Calculated properties

r2SCAN+rVV10 run on Ag3SnTe4 (space group I-42m) finished: average QTAIM atomic volume of Ag = 24.9 Å^3, average QTAIM atomic volume of Sn = 26.6 Å^3, average QTAIM atomic volume of Te = 38.9 Å^3